Computed values

## hexagonal indium sesquiselenide (space group P63mc)
optB86b-vdW results
area-normalized exfoliation energy: 21.4 meV/Å^2

## triclinic AsTeS2 (space group P1)
r2SCAN+rVV10 results
area-normalized exfoliation energy: 15.5 meV/Å^2
per-atom exfoliation energy: 77 meV per atom
electrostatic potential step across the monolayer: 0.01 eV

## trigonal Zr2CI2 (space group P-3m1)
r2SCAN+D4 results
area-normalized exfoliation energy: 14.5 meV/Å^2

## ScSnTe3 (space group P21/m)
r2SCAN+rVV10 results
area-normalized exfoliation energy: 19.0 meV/Å^2
E_exf (no vdW term): 4.35 meV/Å^2

## monoclinic MnAsS3 (space group C2/m)
r2SCAN+rVV10 results
area-normalized exfoliation energy: 17.5 meV/Å^2

## Ca2IBr3 (space group P-3m1)
r2SCAN+rVV10 results
area-normalized exfoliation energy: 9.4 meV/Å^2
per-atom exfoliation energy: 50 meV per atom
single-layer ionisation potential: 7.49 eV
monolayer electron affinity: 2.60 eV

## monoclinic InPaI6 (space group C2/m)
r2SCAN+rVV10 results
area-normalized exfoliation energy: 11.8 meV/Å^2
per-atom exfoliation energy: 86 meV per atom
single-layer ionisation potential: 5.84 eV

## trigonal Nb3S4 (space group P-3m1)
r2SCAN+rVV10 results
area-normalized exfoliation energy: 25.0 meV/Å^2
per-atom exfoliation energy: 34 meV per atom
density of states D(EF) of the free-standing layer: 0.27 per eV per atom
single-layer work function Φ: 5.85 eV
monolayer thickness between outermost atomic centers: 9.76 Å

## rhombohedral Bi2Te2S (space group R-3m)
r2SCAN+D3 results
area-normalized exfoliation energy: 19.2 meV/Å^2

## monoclinic AmBr2F (space group Cm)
r2SCAN+rVV10 results
area-normalized exfoliation energy: 12.6 meV/Å^2
per-atom exfoliation energy: 46 meV per atom
single-layer ionisation potential: 7.17 eV

## tetragonal NiFeSe2 (space group P-4m2)
r2SCAN+rVV10 results
area-normalized exfoliation energy: 24.7 meV/Å^2
per-atom exfoliation energy: 86 meV per atom
density of states D(EF) of the free-standing layer: 0.72 per eV per atom
single-layer work function Φ: 5.15 eV
net moment μ_net of the free-standing layer: 0.86 μB per formula unit

## rhombohedral Ba8Rh3Se (space group R-3m)
r2SCAN+rVV10 results
area-normalized exfoliation energy: 33.6 meV/Å^2
per-atom exfoliation energy: 202 meV per atom
density of states D(EF) of the free-standing layer: 1.23 per eV per atom
single-layer work function Φ: 2.42 eV
monolayer thickness between outermost atomic centers: 3.37 Å